First-principles data

With r²SCAN with HSE06 band edges, we obtain for interstitial Se in ZnAl2Se4 (I-4) (in the growth that favours it most) a defect formation enthalpy with the Fermi energy at midgap of 2.20 eV.

Calculations on the Zr$_{Ho}$ defect in holmium copper sulfide HoCuS$_{2}$ (Pnma) (in the growth that favours it most) with r²SCAN with HSE06 band edges (remark: further charges may be stable) yield a defect formation enthalpy with the Fermi energy at midgap of 0.48 eV.

With r²SCAN+rVV10 with HSE06 band edges, we obtain for the N$_{S}$ defect in Zn$_{2}$P$_{2}$S$_{6}$ (C2/m) (site 8j at 0.25 0.33 0.25, in the growth that favours it most) (remark: further charges may be stable) a defect formation enthalpy with the Fermi energy at midgap of 1.74 eV.

Calculations on the La$_{C}$ defect in beta-SiC (in the growth that favours it most) with r²SCAN with HSE06 band edges (remark: further charges may be stable) yield a defect formation enthalpy with the Fermi energy at midgap of 11.30 eV.

With r²SCAN+rVV10 with HSE06 band edges, we obtain for Ni on Mg's site in MgCd3Se4 (P-43m) (in the growth that favours it most) a defect formation enthalpy with the Fermi energy at midgap of 0.63 eV.

With r²SCAN with HSE06 band edges, we obtain for a vanadium atom occupying a Ga lattice site in Na$_{2}$Ga$_{2}$GeO$_{6}$ (C2/m) (in the growth that favours it most) a defect formation enthalpy with the Fermi energy at midgap of 0.35 eV.

Calculations on the Vac$_{O}$ defect in SrGeTeO$_{6}$ (P312) (in the growth that favours it most) with r²SCAN with HSE06 band edges (remark: further charges may be stable) yield a defect formation enthalpy with the Fermi energy at midgap of 1.54 eV.

Calculations on the H$_{i}$ defect in Sr$_{7}$Zr(BO$_{3}$)$_{6}$ (R-3) (in the growth that favours it most) with r²SCAN with HSE06 band edges yield a defect formation enthalpy with the Fermi energy at midgap of 1.35 eV.

With r²SCAN+rVV10 with HSE06 band edges, we obtain for the Li$_{Zn}$ defect in ordered Cd$_{0.5}$Zn$_{0.5}$Se (Cm) (site 2a at 0.75 0 0.24, in the growth that favours it most) a defect formation enthalpy with the Fermi energy at midgap of 0.19 eV.

Calculations on Se vacancy in Cu6SnWSe8 (F-43m) (site 16e at 0.38 0.38 0.38, in the growth that favours it most) with r²SCAN with HSE06 band edges (remark: further charges may be stable) yield a defect formation enthalpy with the Fermi energy at midgap of 1.32 eV.

With r²SCAN with HSE06 band edges, we obtain for the Vac$_{Ag}$ defect in chalcopyrite AgAlS$_{2}$ (in the growth that favours it most) (remark: further charges may be stable) a defect formation enthalpy with the Fermi energy at midgap of -0.10 eV.

With r²SCAN with HSE06 band edges, we obtain for the N$_{O}$ defect in rubidium bismuth chromium oxide RbBiCr$_{4}$O$_{14}$ (P2$_{1}$/c) (site 4e at 0.31 0.1 0.8, in equilibrium with the phases into which the crystal would decompose) (remark: further charges may be stable) a defect formation enthalpy with the Fermi energy at midgap of 4.85 eV.

With r²SCAN with HSE06 band edges, we obtain for the Zn$_{Cu}$ defect in strontium magnesium copper arsenide Sr$_{3}$Mg$_{2}$Cu$_{2}$As$_{4}$ (P-3m1) (in the growth that favours it most) a defect formation enthalpy with the Fermi energy at midgap of 0.57 eV.

With r²SCAN+rVV10 with HSE06 band edges, we obtain for the Se$_{Mo}$ defect in MoSeS (P-6m2) (site 1a at 0 0 0, in the growth that favours it most) (remark: further charges may be stable) a defect formation enthalpy with the Fermi energy at midgap of 3.67 eV.

With r²SCAN+rVV10 with HSE06 band edges, we obtain for the Vac$_{Th}$ defect in rubidium strontium thorium sulfide Rb$_{2}$SrThS$_{4}$ (P2/m) (in the growth that favours it most) (remark: further charges may be stable) a defect formation enthalpy with the Fermi energy at midgap of 3.12 eV.

Calculations on N on Ga's site in InGa2N3 (Cmc21) (in equilibrium with the phases into which the crystal would decompose) with r²SCAN with HSE06 band edges yield a defect formation enthalpy with the Fermi energy at midgap of 6.38 eV.

With r²SCAN+rVV10 with HSE06 band edges, we obtain for the Se$_{i}$ defect in ordered Mg$_{0.8}$Zn$_{0.2}$Se (R3m) (in the growth that favours it most) (remark: further charges may be stable) a defect formation enthalpy with the Fermi energy at midgap of 1.62 eV.

With r²SCAN with HSE06 band edges, we obtain for the H$_{i}$ defect in beta-NaGaO$_{2}$ (in the growth that favours it most) a defect formation enthalpy with the Fermi energy at midgap of 0.56 eV.

With r²SCAN+rVV10 with HSE06 band edges, we obtain for H vacancy in C2H9BKN (P21/c) (site 4e at 0.1 0.54 0.23, in equilibrium with the phases into which the crystal would decompose) (remark: further charges may be stable) a defect formation enthalpy with the Fermi energy at midgap of 1.45 eV.

With r²SCAN+rVV10 with HSE06 band edges, we obtain for the Au$_{i}$ defect in La-Au-Bi compound La$_{3}$Au$_{3}$Bi$_{4}$ (I-43d) (in the growth that favours it most) a defect formation enthalpy with the Fermi energy at midgap of 0.62 eV.

With r²SCAN+rVV10 with HSE06 band edges, we obtain for the O$_{Se}$ defect in niobium selenide Nb$_{2}$Se$_{9}$ (P-1) (site 2i at 0.46 0.3 0.64, in the growth that favours it most) a defect formation enthalpy with the Fermi energy at midgap of 2.09 eV.

Calculations on interstitial H in BaTeS3 (Pnma) (in the growth that favours it most) with r²SCAN+rVV10 with HSE06 band edges yield a defect formation enthalpy with the Fermi energy at midgap of 1.27 eV.

With r²SCAN with HSE06 band edges, we obtain for the Mg$_{Li}$ defect in Li$_{2}$CaGeO$_{4}$ (I-42m) (in the growth that favours it most) a defect formation enthalpy with the Fermi energy at midgap of 0.25 eV.

Calculations on the Vac$_{Sb}$ defect in hexagonal perovskite Ba$_{3}$MgSb$_{2}$O$_{9}$ (in the growth that favours it most) with r²SCAN with HSE06 band edges yield a defect formation enthalpy with the Fermi energy at midgap of 3.66 eV.

Calculations on the Mg$_{i}$ defect in MgTi$_{2}$O$_{2}$(PO$_{4}$)$_{2}$ (P2$_{1}$/c) (in the growth that favours it most) with r²SCAN with HSE06 band edges (remark: further charges may be stable) yield a defect formation enthalpy with the Fermi energy at midgap of -0.83 eV.

Calculations on the Vac$_{O}$ defect in YAG (Y$_{3}$Al$_{5}$O$_{12}$) (in the growth that favours it most) with r²SCAN with HSE06 band edges (remark: further charges may be stable) yield a defect formation enthalpy with the Fermi energy at midgap of 0.13 eV.

With r²SCAN with HSE06 band edges, we obtain for Li on Be's site in Be2SeS (I-42d) (in the growth that favours it most) (remark: further charges may be stable) a defect formation enthalpy with the Fermi energy at midgap of 0.34 eV.

Calculations on the Se$_{S}$ defect in ternary skutterudite Ge$_{3}$Ir$_{2}$S$_{3}$ (R-3) (site 18f at 0.05 0.6 0.1, in the growth that favours it most) with r²SCAN with HSE06 band edges yield a defect formation enthalpy with the Fermi energy at midgap of 0.10 eV.

With r²SCAN+rVV10 with HSE06 band edges, we obtain for the Nd$_{Te}$ defect in beta-TeO$_{2}$ (in the growth that favours it most) (remark: further charges may be stable) a defect formation enthalpy with the Fermi energy at midgap of 1.41 eV.

Calculations on the Vac$_{Se}$ defect in AgGaP$_{2}$Se$_{6}$ (P-31c) (in the growth that favours it most) with r²SCAN+rVV10 with HSE06 band edges yield a defect formation enthalpy with the Fermi energy at midgap of 0.54 eV.

Calculations on the H$_{i}$ defect in wurtzite-stannite Cu$_{2}$ZnSnS$_{4}$ (in the growth that favours it most) with r²SCAN with HSE06 band edges yield a defect formation enthalpy with the Fermi energy at midgap of 1.57 eV.

With r²SCAN+rVV10 with HSE06 band edges, we obtain for the Li$_{i}$ defect in alpha-MoO$_{3}$ (in equilibrium with the phases into which the crystal would decompose) (remark: further charges may be stable) a defect formation enthalpy with the Fermi energy at midgap of -0.06 eV.